Calculated properties

Cd5S2Se2Te (space group #8); r2SCAN; cell volume V 570.4 Å³; number of atoms in the cell 20
As2Ga3Sb (space group #119); r²SCANh; cell volume V (Z = 2) 294.3 Å³; volume per atom 24.53 Å³
BaCaO4Sr2 (space group #123); r²SCAN+D3(BJ)-ATM; unit cell volume (8 atoms) 139.6 Å³
Al4As2NP (space group #111); GFN1-xTB (tight binding); cell volume V (8 atoms) 151.1 Å³